r2SCAN+rVV10 gives Ag2AuSbTe4 (P2/m) a reflectivity at 450 nm of 62 %, a reflectivity at 550 nm of 62 %, a reflectivity at 633 nm of 57 % and a reflectivity at 650 nm of 57 %.

r2SCAN gives AlCr₅ (Cmmm, #65) an αs (opaque sample) of 46 %, a luminous transmittance T_lum for a 10 nm thin film of 21 %, a spectral width of the hyperbolic regime of 0.00 eV and an average imaginary part of the interband relative permittivity (800–2500 nm) of 23.

r2SCAN predicts that a (10-1)-oriented surface of B₂CdIr₅MgNi (P2/m, #10) (slab: large) has a ΔE_H₂O* (r2SCAN) of -0.80 eV, a ΔE_NH₃* (r2SCAN) of -1.24 eV and an adsorption energy of H₂O relative to that of NH₃ at the r²SCAN level of 0.44 eV.

HSE06+BSE predicts that C₅N₄ (R3c, #161) ([1-100]–[11-20] shear strain: +4.5%) has a binding energy of the first direct exciton of 3.265 eV, a lowest bright exciton energy of 5.477 eV and a refractive index at λ = 589 nm from the Bethe–Salpeter equation of 1.666.

r2SCAN+rVV10 with HSE06 band edges predicts that a S vacancy in metacinnabar (mercury sulfide) (in the growth regime where the defect forms most readily) (remark: further charges may be stable) has a defect formation energy of the +2 charge state for EF at the valence band edge of -0.18 eV, a defect formation energy of the +1 charge state for EF at the valence band edge of 0.20 eV and a defect formation energy of the 0 charge state for EF at the valence band edge of 0.59 eV.

r2SCAN + SOC gives F₆Na₅Tl (C2/m, #12) a VB spin splitting of 0.00 meV, an α (VB spin splitting) of 0.00 eV Å, an energy separation of the spin-split conduction bands of 0.00 meV and a spin-splitting coefficient α for conduction electrons of 0.00 eV Å.

PBEsol+D3(BJ) predicts that As2OS2 (C2/m) (remark: doubtful: it includes the strain energy of another functional's geometry) has a ΔHf of -0.49 eV per atom.

r2SCAN+U gives CuFO₃Ta (P-1, #2) an abs(m_spin) on Cu (SOC) of 0.73 μB.